DFT results

## Fe3Co2Ni in Cmmm
PBE results
remark: another spin order may be lower
magnetic moment per formula unit: 12.37 μB

## Bi4O5Se in C2/m, no. 12
PBEsol results
magnetic moment per formula unit: 0.00 μB

## EuSnNAs in P3m1
PW91 results
remark: another spin order may be lower
magnetic moment per formula unit: 7.29 μB

## RuAl2 in P63/mmc
HSE06+D3 results
magnetic moment per formula unit: 0.00 μB

## Ti3Fe3N in Fd-3m, no. 227
BEEF-vdW results
magnetic moment per formula unit: 4.1 μB

## YRh in Pnma, no. 62
r2SCAN results
magnetic moment per formula unit: 0.00 μB

## L21 TaCo2Al
HSE06 results
magnetic moment per formula unit: 2.0 μB

## iron(II,III) sulfide (Fe3S4) in R-3m, no. 166
rVV10 results
remark: doubtful; another spin order may be lower
magnetic moment per formula unit: 2.01 μB

## Li2TcO3 in C2/c, no. 15
r2SCAN results
magnetic moment per formula unit: 0.00 μB

## chromium borate (CrBO3) in R-3c, no. 167
r2SCAN results
magnetic moment per formula unit: 0.00 μB

## In2NbO5 in P1
r2SCAN results
magnetic moment per formula unit: 0.00 μB

## BaPt in P6_3/mmc, no. 194
r2SCAN results
magnetic moment per formula unit: 0.00 μB

## Cs2GaAlTi2O8 in P21
r2SCAN results
magnetic moment per formula unit: 0.00 μB

## RbCoO6Br in P312, no. 149
PBEsol results
remark: another spin order may be lower
magnetic moment per formula unit: 1.00 μB

## TaMo2O6 in P42/mnm
r2SCAN results
magnetic moment per formula unit: 0.00 μB

## Tl2RuCl2Br4 in C2/m, no. 12
HSE06 results
remark: another spin order may be lower
magnetic moment per formula unit: 2.00 μB

## ErSeI in Pmmn, no. 59
HSE06+D3(BJ) results
remark: not the ground state
magnetic moment per formula unit: 3.0 μB

## La3Y5Mg5Zn2 in I4mm
r2SCAN results
magnetic moment per formula unit: 1.54 μB

## NdIrP in I4_1md, no. 109
MS-B86bl results
remark: other calculations of this phase find no net moment
magnetic moment per formula unit: 3.11 μB

## MnPt3Ni12 in P4/mmm, no. 123
HSE06 results
remark: another spin order may be lower
magnetic moment per formula unit: 15.82 μB

## MgZrIrMn in F-43m, no. 216
rMGGAC results
remark: another spin order may be lower
magnetic moment per formula unit: 4.00 μB

## Ti2V4Al3 in C2/m, no. 12
r2SCAN results
magnetic moment per formula unit: 0.00 μB

## YCoSb2 in P4/nmm, no. 129
r2SCAN results
remark: other calculations of this phase find no net moment
magnetic moment per formula unit: 1.19 μB

## V2Cu in Immm, no. 71
r2SCAN results
magnetic moment per formula unit: 0.00 μB

## Sc4MgB6 in Cmmm, no. 65
r2SCAN results
magnetic moment per formula unit: 0.00 μB

## CaNd2Ni4Ga2 in C2/m, no. 12
PBEsol results
remark: another spin order may be lower
magnetic moment per formula unit: 6.72 μB

## Ba2TiVO6 in P4/mmm, no. 123
PBEsol results
remark: other calculations of this phase find no net moment
magnetic moment per formula unit: 0.65 μB

## Hf9ZrInGa3C6Sb in P3m1, no. 156
r2SCAN results
magnetic moment per formula unit: 0.00 μB

## Sr2CePaN4 in P2/m, no. 10
r2SCAN results
magnetic moment per formula unit: 0.85 μB

## FePtCdPb in P4mm, no. 99
r2SCAN results
remark: another spin order may be lower
magnetic moment per formula unit: 2.85 μB

## PtGa8Ge3Br32 in C2/m, no. 12
rev-vdW-DF2 results
magnetic moment per formula unit: 0.00 μB

## NaYbS2 in R-3m
PBEsol results
remark: in its own antiferromagnetic order
magnetic moment per formula unit: 0.00 μB